At the r2SCAN level, SmZrF7 (space group P2_1, no. 4) (remark: 4f moments left out) shows a net magnetic moment of 0.00 μB/formula unit.
At the r2SCAN level, KNaSiO3 (space group P31m) shows a net magnetic moment of 0.00 μB/formula unit.